DFT results

Crystal & Symmetry & Case & Method & WF [eV] \\
\hline
Ta5Mo2 & R-3m & (0001) surface, 6.5 Å film & HISS & 3.59 \\